Simulation summary

Ba2 Ce1 Cs3 O6 (C2/m)
functional: r2SCAN
E above hull: 47 meV atom⁻¹
E_coh per atom: 4.60 eV/atom
DOS(E_F): 0.78 per eV per atom
Sommerfeld parameter γ from the bare DOS at E_F: 22.2 mJ/(mol K²)
density ρ: 5.67 g/cc

Ag1 Ba2 In3 Pd4 (P-4m2)
functional: r2SCAN
E above hull: 49 meV atom⁻¹
E_coh per atom: 3.65 eV/atom
DOS(E_F): 0.48 per eV per atom
Sommerfeld parameter γ from the bare DOS at E_F: 11.3 mJ/(mol K²)
density ρ: 7.86 g/cc